Calculated properties

Formula, Symmetry, System, experiment, Method, Remark, Result
Cs₂VOF₄·H₂O, No. 15, -, -, r2SCAN+U, -, effective hole mass parallel to a 36 m_0
lithium orthoantimonate, No. 13, at 300 K, -, r²SCAN, -, median phonon mean free path for heat conduction 36 nm; median group velocity of heat-carrying phonons 4.0 km/s; median relaxation time of heat-carrying phonons 8.1 ps
MgMnF₄, No. 15, -, -, r2SCAN+SOC, -, magnetocrystalline anisotropy K 0.14 MJ/m³; magnetic anisotropy ΔE 0.058 meV per magnetic atom
Cs4Al2S5, P-1, -, -, r2SCAN+rVV10, -, splitting of the top two valence bands 0.00 eV
KMnCrF₆, No. 163, -, -, HSE06, -, largest magnitude of the magnetisation integrated over one Mn-centred atomic sphere 4.29 μB; largest magnitude of the magnetisation integrated over one Cr-centred atomic sphere 2.44 μB
Rb₇EuFe₆O₂(PO₄)₈, No. 2, -, -, r2SCAN+U, -, ratio of bulk modulus to shear modulus 2.11; longitudinal wave velocity 4.70 km/s; S-wave velocity V_S 2.54 km/s; Debye velocity 2.83 km/s; characteristic Debye temperature Θ 343 K; minimum lattice thermal conductivity 0.90 W/m·K
"junction between PbZr₀.₅Ti₀.₅O₃ and PbSn₀.₇₅Ti₀.₂₅O₃, coherently strained to (001)-oriented PbSn₀.₇₅Ti₀.₂₅O₃", -, -, -, a dielectric-dependent hybrid+SOC, this method failed a lab check: barrier for electrons, conduction-band offset (PbSn₀.₇₅Ti₀.₂₅O₃ minus PbZr₀.₅Ti₀.₅O₃) -0.116 eV
Na3Hg2IrO6, C2/m, -, -, r²SCAN, -, density of states at the Fermi level with spin-orbit coupling 0.06 per eV per atom
CaCrFeP2, I-4m2, -, -, r²SCAN, -, Drude plasma energy ħΩ_p 1.60 eV; Fermi-surface rms average of v_F 2.96 ×10⁵ m/s; figure of merit ρ_0λ 61.9 ×10⁻¹⁶ Ω m²; smallest intraband plasma frequency 0.73 eV; Drude plasma energy (maximum over directions) 1.89 eV; ρ × λ (best axis) 45.1 ×10⁻¹⁶ Ω m²
Hf₃C₂N, No. 71, -, -, r²SCAN, -, Eliashberg coupling constant λ 0.36; relative contribution of the three lowest phonon branches to λ 17 %; superconducting transition temperature 0.23 K; T_c (anisotropic) 0.24 K; T_c^McMillan 0.30 K; Allen-Dynes superconducting critical temperature 0.30 K
HfTi, Cmcm, -, -, r²SCAN, -, magnetic moment per atom 0.09 Bohr magnetons per atom
ScAlN₂, No. 156, -, -, HSE06, -, calculated direct band gap 4.480 eV
TaNb₃AsBi₃, No. 25, -, -, PBEsol, -, elastic Debye temperature θ_D 266.9 K
monocalcium aluminate, No. 173, -, "CaAl2O4 (P21/c): refractive index 1.643 (at 589 nm, single value), size of the birefringence 0.02 (single crystal, at 589 nm)", HSE06, -, electronic contribution to the dielectric constant 2.69; refractive index n 1.64; double refraction 0.015; reflectivity below the band gap 0.059; α_el 7.68 Å³ per formula unit
WMo₂S₂Te₄, No. 156, -, -, r2SCAN+D3(BJ), -, lattice parameter along the a axis 3.392 Å; unit-cell parameter c 21.02 Å; D_calc 7.531 g cm⁻³; mean nearest-neighbour distance 2.618 Å
MnPd₈Zn₂, No. 71, -, -, r²SCAN, -, average Bader charge of Mn 0.96 e; average Bader charge of Pd -0.25 e; average Bader charge of Zn 0.52 e
ScGa on ZnO(000-1), -, -, -, r²SCAN, -, specific interfacial energy -6.22 J m-2
Fr₂ZrSe₃, No. 63, -, -, r2SCAN+rVV10, -, average Bader charge of Fr 0.80 e; average Bader charge of Zr 1.97 e; average Bader charge of Se -1.19 e
HfZnGa₂, No. 123, -, -, PBEsol, -, formation energy per atom -0.43 eV atom⁻¹
TiNb₆V, No. 65, -, -, r²SCAN, -, reflectivity for light of wavelength 450 nm 53 %; reflectivity for light of wavelength 550 nm 55 %; reflectivity for light of wavelength 633 nm 58 %; reflectivity for light of wavelength 650 nm 59 %
BaCaZn, No. 129, -, -, HSE06, -, lowest zone-center optical phonon frequency (negative if imaginary) 28.90 cm-1
vanadium pentoxide, No. 9, "erbium incorporated on the vanadium sublattice (Er_V), site 4a at 0 0.13 0, in the growth that favours it most", -, r2SCAN with HSE06 band edges, -, ΔE_f(q = +1) with the Fermi energy at the VBM 2.88 eV; ΔE_f(q = 0) with the Fermi energy at the VBM 4.75 eV; ΔE_f(q = -2) with the Fermi energy at the VBM 7.39 eV
Mg₂HgZn₂Se₅, No. 119, at 1.5 GPa, -, PBEsol, -, mean atomic volume 24.4 Å³ per atom
Mn₂CrGe, No. 216, -, -, r²SCAN, -, electronic density of states at the Fermi level N(E_F) 0.45 per eV per atom